crystal, space group, case, functional, result, measured
bismuth manganese ruthenium oxide BiMnRuO6, "P4_2nm, no. 102", -, HSE06, highest Mn on-site moment magnitude within atom-centered spheres 3.35 μB; highest Ru on-site moment magnitude within atom-centered spheres 1.17 μB, -
copper gold fluoride CuAuF6, "P2_1/c, no. 14", -, r2SCAN, modulus of rigidity (G) 23.7 GPa; Young's modulus E 55.4 GPa; Poisson ratio (ν) 0.17; density 5.78 g/cm³; bulk modulus (K) 26.5 GPa; AU 3.8, -
Ba1 Mg1 P1 Sb1 Sr1, "Cmc2_1, no. 36", -, r2SCAN+rVV10, root-mean-square displacement of phosphorus atoms along a at 298 K 0.089 angstrom; u_rms(P) along b at 298 K 0.105 angstrom; u_rms of P along c at 298 K 0.113 angstrom, -
Y-Ni-Ir compound Y4Ni3Ir, "Pmm2, no. 25", -, r2SCAN, DOS(EF) (with SOC) 0.71 per eV per atom; cohesive energy with SOC 5.05 eV/atom, -
zinc indium rhodium oxide ZnInRhO4, "Imma, no. 74", -, HSE06, electronic part of the relative permittivity (εel) 4.67; refractive index n 2.16; n_max − n_min 0.112; normal-incidence reflectance below the band gap 0.135; electronic contribution to the polarizability 10.9 Å³ per formula unit, -
scandium zinc bismuth oxide ScZn2BiO6, "R3, no. 146", "Au substituting for Zn (site 2 of 2), on 1 of 8 sublattice sites", DD-PBE0, total magnetic moment per cell 1 μB; largest local magnetic moment (spin contribution) 0.480 μB, -
Nb5Ga2C3, R-3m, -, r2SCAN, heat of formation -0.67 eV/atom, -
Sc-Pt-Cu compound ScPtCu4, "F-43m, no. 216", -, r2SCAN, principal component of the electric field gradient at the scandium site 0.00 ×10²¹ V/m²; principal component of the electric field gradient at the platinum site 0.00 ×10²¹ V/m²; principal component of the electric field gradient at the copper site -2.08 ×10²¹ V/m²; EFG asymmetry (Cu) 0.00; absolute value of eQV_zz/h at the copper nucleus 11.0 MHz; highest ν_NQR(Cu) 5.52 MHz, -
NiAl(110) deposited on NaF(110), -, -, r2SCAN+rVV10, equilibrium interface separation deq 2.34 angstrom, -
thulium oxysulfide, "P-3m1, no. 164", -, r2SCAN, specific heat cv at 298 K 0.260 J/(g K), -
disodium sulfate-III, -, -, r2SCAN, E above hull 0.0 meV per atom; atomisation energy per atom 4.32 eV/atom; density 2.74 g/cm³, "density = 2.697 g/cm³ (III, 298 K); Na2SO4 (Fddd): cohesive energy = 2877.2 kJ/mol (298 K)"
Ba2 O1 P2 Sr2, "I4/mmm, no. 139", +2% biaxial strain parallel to (001), mTASK, "computed direct gap Eg,dir 2.175 eV", -
Nb-V-Ni compound Nb6VNi, "I4/mmm, no. 139", -, r2SCAN, mean Bader charge on niobium atoms 0.14 e; mean Bader charge on vanadium atoms 0.18 e; mean Bader charge on nickel atoms -1.03 e, -
strontium bromoiodide, "C2/m, no. 12", -, r2SCAN+rVV10 shifted to the HSE06 gap, refractive index in the long-wavelength limit 1.81; electronic part of the relative permittivity (εel) 3.27; real part of the complex refractive index at 589 nm 1.85; birefringence Δn at long wavelengths 0.030; birefringence Δn at 589 nm 0.033; Abbe number 28, -
tantalum gallium boride Ta5Ga3B, "P6_3/mcm, no. 193", -, r2SCAN, "ħω_p (intraband, unscreened) 2.86 eV; minimum unscreened plasma energy over polarizations 2.55 eV; ħω of the lowest plasmon 19.96 eV; solar-weighted absorptance of an optically thick sample 46 %; daylight transmittance of a 10 nm film 19 %; spectral width of the indefinite-permittivity range 0.00 eV", -
ordered CdTe0.5Se0.5, "P3m1, no. 156", "neutral Te vacancy, Te-rich chemical potentials", r2SCAN+rVV10, net moment change 0.0 μB, -